{"formula": "InEr₂Se", "sg": "No. 63", "xc": "r²SCAN+rVV10", "ΔE for the lowest-energy site swap of two unlike atoms [eV]": 3.65}
{"formula": "SmGaTe2", "sg": "P21/m", "xc": "r²SCAN", "ΔE for the lowest-energy site swap of two unlike atoms [eV]": 0.69}
{"formula": "SnGaSbO₆", "sg": "No. 102", "case": "elements: metals", "xc": "LDA", "ΔE for the lowest-energy site swap of two unlike atoms [eV]": 0.24}
{"formula": "SnCdNa₂S₄", "sg": "No. 31", "xc": "HSE", "ΔE for the lowest-energy site swap of two unlike atoms [eV]": 0.46}
{"formula": "InScTe₃", "sg": "No. 160", "case": "elements: metals", "xc": "r²SCAN+rVV10", "ΔE for the lowest-energy site swap of two unlike atoms [eV]": 1.28}
{"formula": "chalcopyrite BeSiAs₂", "xc": "r²SCAN", "ΔE for the lowest-energy site swap of two unlike atoms [eV]": 0.99}